At the r²SCAN+D3(BJ) level, Ba2Ca2O2SeTe in P3m1 shows a mean electron mass of 0.37 electron masses. At the DD-RSH-CAM level, antisite Ga on the Ca sublattice in hexagonal Ca6GaN5 in P6_3/mcm shows a transition level above valence band (+1/0) of 2.07 eV and a transition level below conduction band (+1/0) of 0.03 eV. At the DFT-r2SCAN level, the (031) orthorhombic SrAg6O4 surface in Pnna shows a surface energy of 0.9 J/m². According to r²SCAN+rVV10, CH6O8P2Pu in P21/c has a site moments (Pu) of 3.55 μB.